Compound, Space group, Theory, Result
scandium arsenide, P6_3/mmc, OFR2, conventional cell volume (Z = 2) 82.81 Å³
Mo2PtB2, Immm, MACE-MPA-0 (machine-learned potential), conventional cell volume (10 atoms) 114.2 Å³; volume per atom 11.42 Å³
gold, Im-3m, GGA-PBEsol, conventional cell volume 34.72 Å³; number of atoms in the cell 2
ScRh2CuB, P4/mmm, r²SCAN, conventional cell volume 67.07 Å³; number of formula units Z 1
Zr2Pb, I4/mmm, r²SCAN+rVV10, conventional cell volume 137.6 Å³; number of atoms in the cell 6
Ba3Nb5O14N, Cm, r²SCANh, conventional cell volume 1289 Å³; number of atoms in the cell 92
AuCu3-type UIr3, -, r²SCAN, conventional cell volume 65.40 Å³; number of formula units Z 1
AlBN2, P3m1, RPBE, conventional cell volume 33.78 Å³; number of formula units Z 1
Na7BiO6, R3, GGA-PBEsol, conventional cell volume (hexagonal axes) 578.3 Å³; number of formula units Z 3; volume per atom 13.77 Å³
SiSe2, Ibam, DFT-LDA, conventional cell volume 315.9 Å³; number of formula units Z 4
KNaIn2I3Br, Pm, GGA-PBEsol, conventional cell volume (8 atoms) 302.4 Å³
half-Heusler TaPtGa, -, r²SCAN, conventional cell volume 218.2 Å³; number of formula units Z 4; volume per atom 18.18 Å³